First-principles data

CoIr₃Ge₂ (#187) | r²SCAN | volume of the unit cell: 82.22 Å³ | number of atoms in the cell: 6
Mg2ZnN2 (I4/mmm) | HSE | unit cell volume (Z = 2): 119.2 Å³
CuS (#160) | r²SCAN | cell volume (hexagonal axes): 516.7 Å³ | number of atoms in the cell: 30
In3B4N6As (R3m) | r²SCAN | unit-cell volume (hexagonal axes, 42 atoms): 468.0 Å³
Rh2Cu (I4/mmm) | HISS | cell volume V: 78.39 Å³ | number of atoms in the cell: 6 | volume per atom: 13.07 Å³
LaCuO₃ (#204) | r²SCAN | unit cell volume (Z = 8): 456.0 Å³
RbKSe5 (Cm) | vdW-DF-C09 | unit cell volume: 406.8 Å³ | number of formula units Z: 2
Ni₂ZrAl (#225) | r²SCAN | unit cell volume (16 atoms): 225.1 Å³